Calculated properties

We ran r2SCAN+D3(BJ) on YHBrI (P63mc) (+2% uniaxial strain along [0001]) (remark: without LO-TO splitting) and found that its highest zone-center phonon frequency is 1015 cm-1. We ran r²SCAN on BiMg2IrO8 (Cmmm) and found that its mean on site force constant (Bi) is 384 N/m, its mean on site force constant (Mg) is 147 N/m, its mean on site force constant (Ir) is 869 N/m and its mean on site force constant (O) is 223 N/m.